DFT results

SevenNet-0+D3(BJ) (machine-learned potential) predicts that Y3In3AlGaN8 [No. 8] has a cell volume (32 atoms) of 399.4 Å³ and a volume per atom of 12.48 Å³.
DFT-r2SCAN gives K2Au2Sn [No. 43] a cell volume of 1243 Å³ and a number of atoms in the cell of 40.
rev-vdW-DF2 predicts that Sn3GeSe4 [No. 6] has a cell volume of 210.4 Å³ and a number of formula units Z of 1.
DFT-PBE gives Y2Zn17 [No. 166] a cell volume (hexagonal axes) of 919.1 Å³ and a number of formula units Z of 3.
DFT-HSE06 gives WNbC2 [No. 160] a cell volume (hexagonal axes, 12 atoms) of 128.9 Å³ and a volume per atom of 10.74 Å³.
r2SCAN+rVV10 gives ScAsTe [Pnma] a cell volume of 266.4 Å³ and a number of atoms in the cell of 12.
r2SCAN+rVV10 predicts that CsZnScS3 [Cmcm] has a cell volume (24 atoms) of 589.9 Å³ and a volume per atom of 24.58 Å³.
LAK gives BaPdGaSi2 [No. 107] a cell volume of 215.3 Å³ and a number of formula units Z of 2.
r2SCAN+U+rVV10 predicts that Mn5CrO12 [C2/m] has a cell volume of 375.8 Å³, a number of atoms in the cell of 36 and a volume per atom of 10.44 Å³.
DFT-PBEsol predicts that Rb4Sb3Br3 [Cm] has a cell volume (20 atoms) of 932.7 Å³ and a volume per atom of 46.64 Å³.
DFT-r2SCAN predicts that Ta4Mo2C3 [No. 156] has a cell volume of 120.1 Å³ and a number of formula units Z of 1.
PBE+U gives Ni2WO6 [No. 136] a cell volume of 193.1 Å³ and a number of formula units Z of 2.
r2SCAN+D3(BJ) gives GaAl2N3 [Imm2] a cell volume of 127.7 Å³ and a number of formula units Z of 2.
DFT-r2SCAN gives benitoite (BaTiSi3O9) a cell volume of 375.5 Å³, a number of atoms in the cell of 28 and a volume per atom of 13.41 Å³.
DFT-r2SCAN predicts that potassium bromate [No. 160] has a cell volume (hexagonal axes) of 253.8 Å³ and a number of atoms in the cell of 15.
DFT-HSE06 predicts that Ti3Mo5 [C2] has a cell volume (16 atoms) of 248.6 Å³.
r2SCAN+U gives zircon-type LuCrO4 a cell volume (24 atoms) of 302.6 Å³.
r2SCAN+rVV10 gives NaInSnBr4 [No. 11] a cell volume of 455.7 Å³ and a number of formula units Z of 2.
DFT-PBEsol predicts that AuCu4Al5 [Cm] has a cell volume of 287.0 Å³, a number of formula units Z of 2 and a volume per atom of 14.35 Å³.
DFT-r2SCAN predicts that Ba2OsH6 [No. 225] has a cell volume (36 atoms) of 523.0 Å³ and a volume per atom of 14.53 Å³.
DFT-HSE06 predicts that Ba2Zn4AlGaSn2 [No. 38] has a cell volume of 485.6 Å³, a number of formula units Z of 2 and a volume per atom of 24.28 Å³.
MACE-MPA-0 (machine-learned potential) gives Ti6Fe4ZnIn [No. 139] a cell volume of 349.8 Å³, a number of formula units Z of 2 and a volume per atom of 14.58 Å³.
SevenNet-l3i5 (machine-learned potential) predicts that ZrTiB [No. 8] has a cell volume (12 atoms) of 180.6 Å³.
MACE-MPA-0 (machine-learned potential) predicts that In2CrO6 [P-31m] has a cell volume (Z = 1) of 108.9 Å³.
r2SCANh gives Ca3Lu2Ge3O12 [Ia-3d] a cell volume (Z = 8) of 2048 Å³ and a volume per atom of 12.80 Å³.
DFT-PBEsol gives Zn7BeSe7Te [No. 156] a cell volume (Z = 1) of 358.7 Å³.
DFT-r2SCAN predicts that Co2NiSi3P6 [No. 5] has a cell volume of 397.1 Å³ and a number of formula units Z of 2.
DFT-r2SCAN predicts that MgScGaTiO6 [R3] has a cell volume (hexagonal axes, Z = 3) of 313.2 Å³.
GFN1-xTB (tight binding) predicts that InGaAlP3 [No. 8] has a cell volume (Z = 2) of 276.8 Å³.
DFT-PBE gives RuGe [No. 221] a cell volume of 27.99 Å³, a number of formula units Z of 1 and a volume per atom of 14.00 Å³.
DFT-r2SCAN predicts that Ba2Zn7(AsO4)6 [P-3] has a cell volume (39 atoms) of 569.8 Å³.
DFT-PBE predicts that ordered Sn1.5Ge0.5C [No. 156] has a cell volume (6 atoms) of 123.0 Å³.